First-principles data

crystal & space group & theory & result \\
\hline
PbCrO4 & I41/amd & r2SCAN+rVV10 & unit-cell volume 368.4 Å³; number of formula units Z 4; volume per atom 15.35 Å³ \\
Mn2FeCo & I4/mmm & MACE-MPA-0 (machine-learned potential) & unit cell volume (8 atoms) 87.49 Å³; volume per atom 10.94 Å³ \\